Calculated properties

At the PBEsol level, tetragonal Hf3NbO8 (P-4m2, tetragonal) shows a unit-cell volume of 128.0 Å³ and a number of atoms in the cell of 12.

At the PBEsol level, rhombohedral BaCu4P2 (R-3m, rhombohedral) shows a unit-cell volume (hexagonal axes) of 338.0 Å³, a number of formula units Z of 3 and a volume per atom of 16.09 Å³.

According to r2SCAN, tetragonal K2ZnSiTe4 (I-42m, tetragonal) has a unit-cell volume (16 atoms) of 514.6 Å³.

At the r2SCAN+rVV10 level, monoclinic C16H14MnN8 (P2_1/c, monoclinic) shows a unit-cell volume of 829.9 Å³ and a number of formula units Z of 2.

At the r2SCAN level, orthorhombic ScInN2 (Pna2_1, orthorhombic) shows a unit-cell volume (16 atoms) of 239.0 Å³.

At the r2SCAN+rVV10 level, tetragonal Rb2TlInTe4 (I-4, tetragonal) shows a unit-cell volume of 658.4 Å³ and a number of atoms in the cell of 16.

According to PBE, trigonal Cd6S5Te (P3m1, trigonal) has a unit-cell volume (12 atoms) of 328.9 Å³ and a volume per atom of 27.41 Å³.

At the r2SCAN+rVV10 level, TlAlSi3P4 (Cm) shows a unit-cell volume of 423.0 Å³ and a number of formula units Z of 2.

According to r2SCAN, K3Ta12O31 (Pm) has a unit-cell volume of 602.1 Å³ and a number of formula units Z of 1.

According to r2SCAN+D3(BJ), orthorhombic LiNCO (Cmcm, orthorhombic) has a unit-cell volume (Z = 4) of 160.9 Å³ and a volume per atom of 10.06 Å³.

At the SevenNet-0 (machine-learned potential) level, Hg2SSe (P3m1) shows a unit-cell volume of 347.4 Å³, a number of atoms in the cell of 12 and a volume per atom of 28.95 Å³.

According to r2SCAN, tetragonal LaMn3AlN4 (P-4, tetragonal) has a unit-cell volume of 433.8 Å³, a number of formula units Z of 4 and a volume per atom of 12.05 Å³.